{"formula": "Ta4BeSi3As4(10-1) slab", "sg": "Pm", "xc": "r2SCAN", "F adsorption energy (r2SCAN) [eV]": -2.41}